DFT results

Calculations on a neutral N interstitial in Ag2Cu (P4/mmm) (24-atom cell, Ag-rich) with vdW-DF-C09 (remark: doubtful: it includes the strain energy of another functional's geometry) yield a defect formation enthalpy ΔH_f of 1.17 eV. With DFT-PBEsol, we obtain for the Y_i^{×} defect in Y2Mg3Si3N8 (Pm, monoclinic) (32-atom cell, from the pure elements) a defect formation enthalpy ΔH_f of 2.42 eV. With optB88-vdW, we obtain for the V_Te^{×} defect (5-fold site) in InHf2Te4 (P2/m, monoclinic) (28-atom cell, from the pure elements) (remark: doubtful: it includes the strain energy of another functional's geometry) a defect formation enthalpy ΔH_f of 2.28 eV. With SevenNet-l3i5 (machine-learned potential), we obtain for a neutral O interstitial in CuAl4 (I4/mmm) (25-atom cell, Al-rich) a defect formation enthalpy ΔH_f of -3.23 eV. Calculations on the V_N^{×} defect in Ti5ScN3 (C2/m, monoclinic) (N-rich) with DFT-r2SCAN yield a defect formation enthalpy ΔH_f of 4.62 eV. With DFT-r2SCAN, we obtain for the V_Zn^{×} defect (site 5 of 5) in Zn5Cd5S8Se2 (Cm, monoclinic) (40-atom cell, from the pure elements) a defect formation enthalpy ΔH_f of 4.47 eV. With DFT-HSE06, we obtain for the S_As^{×} defect in a sheet of MnAsS4 (36-atom cell, from the pure elements) (remark: doubtful: it includes the strain energy of another functional's geometry) a defect formation enthalpy ΔH_f of 1.84 eV. Calculations on the V_Y^{×} defect in a sheet of YFBr2 (36-atom cell, from the pure elements) with DFT-PBEsol yield a defect formation enthalpy ΔH_f of 11.66 eV. With DFT-HSE06, we obtain for the I_i^{×} defect in Cs4ClI3 (Cmmm, orthorhombic) (32-atom cell, from the pure elements) (remark: doubtful: it includes the strain energy of another functional's geometry) a defect formation enthalpy ΔH_f of 0.98 eV. With DFT-PBEsol, we obtain for the V_Ga^{×} defect in AlGaPt2Sr2 (C2/c, monoclinic) (24-atom cell, from the pure elements) a defect formation enthalpy ΔH_f of 1.62 eV. Calculations on the V_As^{×} defect in Ga2InN2As (Imm2, orthorhombic) (30-atom cell, from the pure elements) with DFT-PBEsol yield a defect formation enthalpy ΔH_f of -1.41 eV. With DFT-PBEsol, we obtain for the Ga_In^{×} defect in Ga2InAs3 (Pmm2, orthorhombic) (24-atom cell, from the pure elements) a defect formation enthalpy ΔH_f of -0.26 eV. With DFT-HSE06, we obtain for the V_Ge^{×} defect (site 4 of 6) in Ge6SSe4Te (P1, triclinic) (24-atom cell, from the pure elements) (remark: doubtful: it includes the strain energy of another functional's geometry) a defect formation enthalpy ΔH_f of 0.17 eV. Calculations on the V_Br^{×} defect in La6SbBr8 (R-3, rhombohedral) (Br-rich) with r²SCAN+rVV10 yield a defect formation enthalpy ΔH_f of 3.75 eV. With optB86b-vdW, we obtain for the V_Ni^{×} defect in Co2NiTe4 (I4_1/amd, tetragonal) (28-atom cell, from the pure elements) (remark: doubtful: it includes the strain energy of another functional's geometry) a defect formation enthalpy ΔH_f of 0.44 eV. With PET-OMat-S (machine-learned potential), we obtain for a neutral La interstitial in LaAgOSe (P4/nmm) (32-atom cell, from the pure elements) a defect formation enthalpy ΔH_f of 2.01 eV. Calculations on the S_Sn^{×} defect (site 2 of 4) in Sn4S3Se2Te3 (P3m1, trigonal) (36-atom cell, from the pure elements) with rVV10 yield a defect formation enthalpy ΔH_f of 1.13 eV. Calculations on the V_Cu^{×} defect in Zn2CuCa2P3 (P6_3/mmc, hexagonal) (Cu-rich) with DFT-r2SCAN yield a defect formation enthalpy ΔH_f of 0.30 eV. With DFT-r2SCAN, we obtain for a neutral F vacancy (4-fold site) in BaSr2ZnF8 (P2/m) (36-atom cell, from the pure elements) a defect formation enthalpy ΔH_f of 5.71 eV. Calculations on the Mo_Te^{×} defect (site 2 of 6) in Mo3WS2Te6 (Cm, monoclinic) (24-atom cell, from the pure elements) with SCAN+rVV10 (remark: doubtful: it includes the strain energy of another functional's geometry) yield a defect formation enthalpy ΔH_f of 4.21 eV. Calculations on the V_Ag^{×} defect in L12 AgCu3 (Pm-3m, cubic) (Ag-rich) with DFT-r2SCAN yield a defect formation enthalpy ΔH_f of 1.12 eV. Calculations on the V_C^{×} defect (site 3 of 4) in SnSi7C8 (C2, monoclinic) (48-atom cell, from the pure elements) with r²SCAN+D3(BJ) (remark: doubtful: the run may have ended in a false, metastable or unconverged electronic or spin state) yield a defect formation enthalpy ΔH_f of 5.00 eV. With mBEEF, we obtain for the Ni_B^{×} defect (3-fold site) in NiCeB4 (I4/mmm, tetragonal) (24-atom cell, from the pure elements) (remark: doubtful: it includes the strain energy of another functional's geometry) a defect formation enthalpy ΔH_f of 1.62 eV. With DFT-PBEsol, we obtain for the V_Au^{×} defect (4-fold site) in AlAu4P10 (R3m, rhombohedral) (30-atom cell, from the pure elements) a defect formation enthalpy ΔH_f of 1.36 eV.